Simulation summary

CoIrZnGa (#216) was studied in r2SCAN meta-GGA, where its energy above hull equals 37 meV/atom, its cohesive energy equals 4.32 eV/atom, its states at Fermi level equals 0.23 per eV per atom, its unenhanced Sommerfeld coefficient equals 2.12 mJ/(mol K²), its density equals 12.37 g/cm³ and its formation energy with spin-orbit coupling equals -0.264 eV/atom. Y₂MgPd₄Ge₃ (#115) was studied in r2SCAN meta-GGA, where its energy above hull equals 63 meV/atom, its cohesive energy equals 4.62 eV/atom, its states at Fermi level equals 0.51 per eV per atom, its unenhanced Sommerfeld coefficient equals 12.0 mJ/(mol K²) and its density equals 7.57 g/cm³.